When Hf2ZrCo3 [P4/mmm] is calculated with r2SCAN (remark: doubtful), the unit cell volume (6 atoms) is 96.72 Å³.

When RhPd5Pt4 [C2/m] is calculated with r2SCAN, the unit cell volume is 300.2 Å³ and the number of atoms in the cell is 20.

We ran WC on AlGa3S4Te2 [Cm] and found that its unit cell volume is 505.7 Å³ and its number of formula units Z is 2.

We ran HSE06 on K2TiF6 [Fm-3m] and found that its unit cell volume is 593.9 Å³ and its number of formula units Z is 4.

We ran PET-MAD-S 1.6 (machine-learned potential) on PtSe2 [Pnnm] (remark: doubtful: it relaxed to a cell whose proportions differ from the given one's by over 8%) and found that its unit cell volume (6 atoms) is 124.2 Å³.

We ran r2SCAN+rVV10 on Ag5Hg2Mg [Pbam] and found that its unit cell volume (16 atoms) is 288.2 Å³.

We ran SG4 on Zn3SnPb2As3Sb3 [Cm] and found that its unit cell volume (Z = 2) is 677.9 Å³ and its volume per atom is 28.25 Å³.

We ran PBEsol on CGe5PbSi5 [Cm] and found that its unit cell volume (24 atoms) is 496.0 Å³.

When Ag4AlMg3 [R-3m] is calculated with r2SCAN, the unit cell volume (hexagonal axes) is 417.8 Å³ and the number of formula units Z is 3.

We ran PET-OMat-S (machine-learned potential) on BaAg2SbSi [I4mm] and found that its unit cell volume (10 atoms) is 249.0 Å³.

When MoSi4Ti2Zr [C2/m] is calculated with PBE, the unit cell volume (Z = 2) is 255.1 Å³.

We ran PET-OMAD-S (machine-learned potential) on CuOScTe [P4/nmm] and found that its unit cell volume is 132.3 Å³ and its number of formula units Z is 2.